formula & symmetry & functional & total magnetic moment per atom [μB per atom] \\
\hline
FeMoO7V & Pm & DFT-PBE & 0.0 \\
Be2Mn & Fd-3m & DFT-r2SCAN & 0.0 \\
AgPb & P-6m2 & DFT-r2SCAN & 0.0 \\
H4NbSc & P4/mmm & DFT-r2SCAN & 0.0 \\
Li4ScMgBi3 & R3m & r²SCAN+rVV10 & 0.0 \\
Ba2H3PO4(HPO3)2 & P1 & DFT-r2SCAN & 0.0 \\
Ca3Ge3Sn2 & Cmcm & r²SCAN+rVV10 & 0.0 \\
BaCu2O2 & I41/amd & r²SCAN+rVV10 & 0.0 \\
Br2Pt & Pnnm & DFT-r2SCAN & 0.0 \\
CuS2Y & P3m1 & DFT-r2SCAN & 0.0 \\
Ti3Fe3BeGe2 & P-62m & DFT-r2SCAN & 0.0 \\
AlCd2Lu & Fm-3m & DFT-r2SCAN & 0.0 \\